- MgCr₂S₄ (magnesium chromium sulfide) [Fd3̄m]: r2SCAN meta-GGA spin splitting between the valence band edges 0.21 eV, absolute difference between majority- and minority-spin CBM energies 0.19 eV
- Li₁₂PuN₆ (lithium plutonium nitride) [R3̄]: r2SCAN shifted to the HSE06 gap zero-frequency electronic refractive index 2.31, electronic part of the relative permittivity (εel) 5.32, RI at 589 nm 2.50, double refraction at long wavelengths 0.097, birefringence value (Δn) at λ = 589 nm 0.160, direct absorption edge (α = 1 μm⁻¹) 2.19 eV